Calculations on Nb6S8Zn (P-3) with DFT-r2SCAN yield an ε′(633 nm) of 12 and an imaginary part of the dielectric function at 633 nm of 11.

Calculations on RhSn8Y4 (Pmm2) with DFT-r2SCAN yield an ε′(633 nm) of -0.05 and an imaginary part of the dielectric function at 633 nm of 19.